First-principles data

Calculations on Hf2 In1 Zr1 (space group P4/mmm, No. 123) with r²SCAN yield a unit cell volume (4 atoms) of 89.55 Å³ and a volume per atom of 22.39 Å³.
Calculations on Ge1 Si3 V1 W1 (space group Cm, No. 8) with HSE yield a unit cell volume (12 atoms) of 160.1 Å³.
With r²SCAN, we obtain for lithium hydride (space group Fm$\bar{3}$m, No. 225) (remark: doubtful) a unit cell volume (Z = 4) of 63.42 Å³.
With GGA-PBE, we obtain for rock-salt SrO (space group Fm-3m) a cell volume V (Z = 4) of 141.3 Å³ and a volume per atom of 17.67 Å³.